Computed values

| Formula | Symmetry | Theory | Result | measured |
|---|---|---|---|---|
| MnCl$_{2}$·2H$_{2}$O | C2/m | r²SCAN+U+rVV10 | maximum spin moment within an atomic sphere 4.21 Bohr magnetons | - |
| BaCuO2 | Cmcm | DFT-r2SCAN | maximum spin moment within an atomic sphere 0.47 Bohr magnetons | - |
| Ti5In3 | Fmmm | DFT-r2SCAN | maximum spin moment within an atomic sphere 0.96 Bohr magnetons | - |
| Au1 Rh1 Ti2 | I4/mmm | DFT-r2SCAN | maximum spin moment within an atomic sphere 0.60 Bohr magnetons | - |
| FrRb2PtO4 | Immm | DFT-r2SCAN | maximum spin moment within an atomic sphere 0.85 Bohr magnetons | - |
| Co1 F6 Si1 | R$\bar{3}$ | r²SCAN+U | maximum spin moment within an atomic sphere 2.67 Bohr magnetons | - |
| Fe1 H2 O6 P2 Rb1 | P6$_{3}$mc | r²SCAN+U | maximum spin moment within an atomic sphere 4.10 Bohr magnetons; energy of the lowest competing magnetic order relative to the lowest altermagnetic order -9.4 meV per magnetic atom | - |
| N1 Y2 | R$\bar{3}$m | r²SCAN+rVV10 | maximum spin moment within an atomic sphere 0.13 Bohr magnetons | - |
| Cr3MnRh12 | P4/mmm | DFT-r2SCAN | maximum spin moment within an atomic sphere 3.80 Bohr magnetons | - |
| Fe2 Ga1 In1 Ir2 Ti2 | P$\bar{4}$m2 | DFT-r2SCAN | maximum spin moment within an atomic sphere 2.62 Bohr magnetons; average spin splitting in the highest 1 eV of occupied states 0.120 eV; average spin splitting within 1 eV above the conduction band minimum 0.14 eV; max. current spin polarization P$_{max}$ 35 %; energy of the lowest competing magnetic order relative to the lowest altermagnetic order 52 meV per magnetic atom | - |
| Fe1 Ga4 Ir1 Y2 | Amm2 | DFT-r2SCAN | maximum spin moment within an atomic sphere 2.66 Bohr magnetons | - |
| Co1 Ir2 Mo1 | Ama2 | DFT-r2SCAN | maximum spin moment within an atomic sphere 1.61 Bohr magnetons; energy of the lowest competing magnetic order relative to the lowest altermagnetic order -119 meV per magnetic atom | - |
| N1 U1 | R$\bar{3}$m | DFT-r2SCAN | maximum spin moment within an atomic sphere 1.55 Bohr magnetons | N1 U1 (phase not stated): ordered moment = 0.75 μB (for U, antiferromagnetic sublattice moment) |
| F6 Mg1 Ni2 | P$\bar{3}$1m | r²SCAN+U | maximum spin moment within an atomic sphere 1.75 Bohr magnetons | - |
| Sc8In | I4/mmm | DFT-r2SCAN | maximum spin moment within an atomic sphere 0.41 Bohr magnetons; energy of the lowest competing magnetic order relative to the lowest altermagnetic order -12 meV per magnetic atom | - |
| Fe1 In2 Te4 | I$\bar{4}$2m | r²SCAN+rVV10 | maximum spin moment within an atomic sphere 3.34 Bohr magnetons | - |
| Mn3 O8 Sr2 Y1 | P4/mmm | r²SCAN+U | maximum spin moment within an atomic sphere 3.55 Bohr magnetons | - |
| Co2 Cs1 F6 | I4$_{1}$/amd | r²SCAN+U | maximum spin moment within an atomic sphere 2.92 Bohr magnetons; average spin splitting in the highest 1 eV of occupied states 0.079 eV; average spin splitting within 1 eV above the conduction band minimum 0.057 eV; max. current spin polarization P$_{max}$ 94 % | - |
| Cd1 Co2 Sc3 | P4/mmm | DFT-r2SCAN | maximum spin moment within an atomic sphere 1.33 Bohr magnetons | - |
| CsCl-type PuAs | - | DFT-r2SCAN | maximum spin moment within an atomic sphere 5.04 Bohr magnetons | PuAs (Fm-3m): ordered moment = 0.58 μB (for Pu) |
| La1 Pu1 S3 | Pnma | DFT-r2SCAN | maximum spin moment within an atomic sphere 4.73 Bohr magnetons | - |
| Mn(H$_{2}$PO$_{4}$)$_{2}$·2H$_{2}$O | P2$_{1}$/c | r²SCAN+U+rVV10 | maximum spin moment within an atomic sphere 4.29 Bohr magnetons; average spin splitting in the highest 1 eV of occupied states 0.003 eV; average spin splitting within 1 eV above the conduction band minimum 0.004 eV; energy of the lowest competing magnetic order relative to the lowest altermagnetic order -0.1 meV per magnetic atom | - |
| Sr2MnCu3Ge4 | P-4m2 | DFT-r2SCAN | maximum spin moment within an atomic sphere 3.68 Bohr magnetons | - |
| Fe1 Ge2 K1 O6 | C2/c | r²SCAN+U | maximum spin moment within an atomic sphere 4.00 Bohr magnetons | - |